DFT results

CuCo₁₁Fe₄ (P-43m)
functional: r2SCAN
ρ: 8.64 g/cm^3
energy above the lowest-energy combination of other phases: 67 meV per atom
atomisation energy per atom: 4.70 eV/atom
DOS at the Fermi level: 0.82 per eV per atom

Nd2GaGe2 (Cmcm)
functional: r2SCAN
ρ: 7.10 g/cm^3
energy above the lowest-energy combination of other phases: 8 meV per atom
DOS at the Fermi level: 0.39 per eV per atom